## Au3N (space group Pm-3m)
HISS results
volume of the conventional unit cell: 77.52 Å³
number of formula units Z: 1
volume per atom: 19.38 Å³

## BiSc2S (space group C2/m)
HSE06 results
unit cell volume: 173.7 Å³
number of atoms in the cell: 8

## MnCuCs2I3Cl3 (space group Fmm2)
r2SCAN+rVV10 results
unit cell volume: 1294 Å³
number of atoms in the cell: 40

## WO3 (space group P21/c)
r2SCAN+U+rVV10 results
unit cell volume (Z = 4): 203.4 Å³

## InPt2Te3 (space group P-3m1)
r2SCAN+rVV10 results
cell volume (Z = 2): 297.6 Å³

## Nb4SnC3 (space group P63/mmc)
r2SCAN results
cell volume: 216.3 Å³
number of formula units Z: 2
volume per atom: 13.52 Å³

## ScCoS (space group F-43m)
r2SCAN results
volume of the unit cell: 172.0 Å³
number of formula units Z: 4

## CuRh2Nb (space group Fm-3m)
r2SCAN results
volume of the conventional unit cell (16 atoms): 227.2 Å³

## Co2O3 (space group Fddd)
r2SCAN results
volume of the unit cell: 732.0 Å³
number of atoms in the cell: 80

## Sc3Si2 (space group P4/mbm)
HISS results
unit-cell volume: 192.4 Å³
number of atoms in the cell: 10
volume per atom: 19.24 Å³

## CuP2VSe6 (space group C2)
rev-vdW-DF2 results
unit cell volume: 441.7 Å³
number of formula units Z: 2

## CoRu7 (space group Fm-3m)
HISS results
volume of the unit cell: 407.3 Å³
number of atoms in the cell: 32

## (C2H6)(CH4)(HCl)2(PCl2F) (space group P1)
r2SCAN+rVV10 results
unit cell volume: 294.0 Å³
number of formula units Z: 1
volume per atom: 14.00 Å³

## cubic perovskite PbBaO3
r2SCAN results
unit cell volume (Z = 1): 79.03 Å³

## SnTiSr2O6 (space group I4/m)
LDA+U results
conventional cell volume (20 atoms): 247.3 Å³

## Sc4AsSb2Bi (space group P2/m)
PET-OMAD-S (machine-learned potential) results
unit cell volume (8 atoms): 189.4 Å³